Computed values

Formula, Space group, Case, Method, Result
Ru2HfAl, "P4/mmm, #123", -, r²SCAN, bulk modulus K 213 GPa
Sc3CrS6, R-3, -, HSE, theoretical width of the largest electronic gap close to EF 1.694 eV; theoretical energy gap between occupied and unoccupied states 1.694 eV; maximum local spin moment 2.941 μB
KAsSe2, "Cc, #9", lattice parameters and atomic positions from r2SCAN+rVV10, LC-ωPBE, theoretical minimum vertical gap between the valence and conduction bands 6.91 eV
La6Sb4O12Se3, "Fd-3m, #227", -, r²SCAN, electron effective mass m* 0.74 mₑ